Formula; Space group; Theory; Remark; K/G; Longitudinal acoustic velocity [km/s]; Transverse speed of sound [km/s]; Average sound velocity [km/s]; T_D [K]; Minimum lattice thermal conductivity κ_min [W m-1 K-1]
orthorhombic Y₂IrPtIn₄; Amm2; r2SCAN meta-GGA; metallic, and in good metals electrons carry most of the heat; 2.66; 3.98; 1.99; 2.23; 237; 0.56
NbVFe2Sb2; Pm; r2SCAN meta-GGA; -; 1.72; 5.16; 2.95; 3.28; 381; 0.94
trigonal Sr₄Ru₂O₉; P321; r2SCAN meta-GGA; -; 1.97; 5.48; 3.01; 3.36; 409; 1.1
KB3H8; P21/m; r2SCAN meta-GGA; -; 1.90; 4.24; 2.35; 2.62; 365; 1.1
tetragonal TiRhGa₅; P4/mmm; r2SCAN meta-GGA; metallic, and in good metals electrons carry most of the heat; 2.66; 4.91; 2.45; 2.75; 326; 0.86
AuOF; R-3; r2SCAN meta-GGA; -; 3.02; 2.80; 1.34; 1.51; 172; 0.45
YFeAl4; Pmma; r2SCAN meta-GGA; metallic, and in good metals electrons carry most of the heat; 1.35; 6.72; 4.10; 4.53; 523; 1.2
cubic Sc₄Si₃; I-43d; r2SCAN meta-GGA; metallic, and in good metals electrons carry most of the heat; 1.58; 7.18; 4.21; 4.67; 515; 1.2
trigonal Ba₃MgNb₂O₉; P-3m1; r2SCAN meta-GGA; -; 1.62; 6.47; 3.77; 4.18; 520; 1.4
monoclinic Ba₂PdAg₂; C2/m; r2SCAN meta-GGA; metallic, and in good metals electrons carry most of the heat; 2.43; 2.84; 1.46; 1.64; 155; 0.32
low-temperature clinopyroxene LiVSi₂O₆; -; r²SCAN+U; -; 1.36; 7.75; 4.72; 5.22; 714; 2.0
tetragonal Ti₂IrPdCu₂In₂; P-4m2; r2SCAN meta-GGA; metallic, and in good metals electrons carry most of the heat; 4.60; 4.52; 1.86; 2.10; 250; 0.73
monoclinic Pd₈Ge₂Se; C2/m; r2SCAN meta-GGA; metallic, and in good metals electrons carry most of the heat; 4.63; 4.24; 1.74; 1.97; 235; 0.69
monoclinic SrCoF₅; C2/c; r²SCAN+U; -; 2.72; 5.11; 2.54; 2.85; 338; 0.90
tetragonal Ir₂PdZn₉; P4/mmm; r2SCAN meta-GGA; metallic, and in good metals electrons carry most of the heat; 2.89; 4.52; 2.20; 2.47; 308; 0.87
rhombohedral Ta₃V₃Rh₂; R32; r2SCAN meta-GGA; metallic, and in good metals electrons carry most of the heat; 2.07; 5.58; 3.02; 3.37; 405; 1.1